First-principles data

Within r²SCAN+rVV10, monoclinic Bi4Te5Se in C2/m is found to have a volume of the unit cell of 702.4 Å³, a number of formula units Z of 2 and a volume per atom of 35.12 Å³.
monoclinic TaTe2Cl2 in C2/m was studied in r²SCAN+rVV10, where its volume of the unit cell equals 554.6 Å³ and its number of atoms in the cell equals 20.